Computed values

With PET-OMAD-S (machine-learned potential), we obtain for antifluorite Na<sub>2</sub>Se a lowest ω<sub>opt</sub>(Γ) (< 0 if imaginary) of 154.6 cm⁻¹, a directionally averaged linear coefficient of thermal expansion (CTE) at 300 K of 31.50 10⁻⁶/K, an overall Grueneisen parameter (T = 300 K) of 1.462, a constant-pressure heat capacity (Cp) at 300 K of 75.00 J/(mol K) and an entropy at 298.15 K of 113.49 J/(mol K). With DFT-PBEsol, we obtain for GaScYN<sub>3</sub> (P3m1) a lowest ω<sub>opt</sub>(Γ) (< 0 if imaginary) of 94.23 cm⁻¹, a directionally averaged linear coefficient of thermal expansion (CTE) at 300 K of 10.66 10⁻⁶/K, a basal-plane linear expansion coefficient α<sub>⊥</sub> at 300 K of 10.43 10⁻⁶/K, a linear thermal expansion coefficient parallel to the c axis at 300 K of 11.14 10⁻⁶/K, an overall Grueneisen parameter (T = 300 K) of 2.181 and a constant-pressure heat capacity (Cp) at 300 K of 122.46 J/(mol K).